DFT results

We ran r2SCAN+rVV10 on sodium molybdenum telluride (NaMo3Te9) (space group Cm) and found that its highest plasma frequency is 2.78 eV and its ratio of the highest to the middle plasma frequency is 2.1.
We ran r2SCAN+rVV10 on barium rhenium nitride (Ba3ReN3) (space group P6_3/m) and found that its highest plasma frequency is 1.59 eV and its ratio of the highest to the middle plasma frequency is 1.3.
When Co3Ge2Si (space group P6/mmm) is calculated with r2SCAN+rVV10, the highest plasma frequency is 8.42 eV and the ratio of the highest to the middle plasma frequency is 3.8.